{"formula": "A15 Ti₃Hg", "xc": "PET-OMAD-S (machine-learned potential)", "unit cell volume [Å³]": 134.0, "number of formula units Z": 2}
{"formula": "KNa2LiBe2F8", "sg": "P-3m1", "xc": "r2SCAN", "unit cell volume (14 atoms) [Å³]": 156.1, "volume per atom [Å³]": 11.15}
{"formula": "CaGa2SiP2N2", "sg": "Fmm2", "xc": "OFR2", "unit cell volume (Z = 4) [Å³]": 509.6}
{"formula": "TaNbCN", "sg": "Pmma", "xc": "PBEsol", "unit cell volume [Å³]": 85.35, "number of formula units Z": 2}
{"formula": "ordered Mg₀.₇₅Zn₀.₂₅F₂", "sg": "Pmmm", "xc": "LDA", "unit cell volume (12 atoms) [Å³]": 130.2}
{"formula": "Cr2MoCo5", "sg": "Cmmm", "xc": "HSE06", "unit cell volume [Å³]": 172.7, "number of formula units Z": 2, "volume per atom [Å³]": 10.79}
{"formula": "NaCl-type magnesium selenide", "xc": "PBE", "unit cell volume (8 atoms) [Å³]": 171.5}
{"formula": "MgYCu2", "sg": "Fm-3m", "xc": "HISS", "unit cell volume (Z = 4) [Å³]": 299.5, "volume per atom [Å³]": 18.72}
{"formula": "Co3SeS5", "sg": "Pmn21", "xc": "r2SCAN", "unit cell volume [Å³]": 268.2, "number of formula units Z": 2}
{"formula": "Ta₃As₂O₁₀F", "sg": "R3", "xc": "r2SCAN+rVV10", "unit cell volume (hexagonal axes, 48 atoms) [Å³]": 694.1}
{"formula": "MgTi2C", "sg": "R3m", "xc": "LDA", "unit cell volume (hexagonal axes) [Å³]": 177.2, "number of atoms in the cell": 12, "volume per atom [Å³]": 14.76}
{"formula": "Rh₅IrB₄", "sg": "C2/m", "xc": "r2SCAN", "unit cell volume [Å³]": 224.4, "number of atoms in the cell": 20}